Formula & Space group & System & Method & Remark & Result \\
\hline
ordered MoSe0.5S1.5 & P3m1, trigonal & H interstitial defect, at the defect's most favorable μ limit & r2SCAN+rVV10 with HSE06 band edges & - & midgap formation energy 1.66 eV \\
MnAl2Se2S2 & C2, monoclinic & evaluated at temperature T = 600 K & DFT-r2SCAN & - & 3rd-order/2nd-order force ratio in percent for thermal displacements with classical statistics 26; 100 × τ_4ph⁻¹/τ_total⁻¹ for heat-carrying modes 16; percentage of κ_lat carried by phonon coherences 3 \\
B0.534N0.466:H glass (12 at.% H, 2.816 g/cc) & - & - & r2SCAN+rVV10 & a learned potential made the glass; the glass is under strong stress & specific heat capacity in the harmonic approximation at 500 K 1.41 kJ/(kg K); specific heat capacity in the harmonic approximation at 600 K 1.58 kJ/(kg K) \\
Mg(OH)F (magnesium hydroxide fluoride) & P2_12_12_1, orthorhombic & - & DFT-r2SCAN & - & VB1–VB2 splitting 0.00 eV \\